{"formula": "rhombohedral Cr8 Cu1 Fe2 Ni1 S16", "sg": "R3m, no. 160", "xc": "DFT-r2SCAN", "magnetic moment [μB per formula unit]": 13.00}
{"formula": "Ti3FePdNi3", "sg": "P4mm", "xc": "DFT-PBEsol", "remark": "another spin order may be lower", "total spin moment [μB per formula unit]": 3.48}